ZrMo2O8 (zirconium molybdenum oxide) (#164), +2% uniaxial deformation along [11-20]; rev-vdW-DF2 (remark: doubtful: the cells may differ in a second way, such as a distortion that only some of them made, so their differences needn't come from the stated change); directional harmonic mean hole mass ⟨1/mh*⟩⁻¹ 2.357 m_e; uniaxial normal stress (compression negative) 0.081 GPa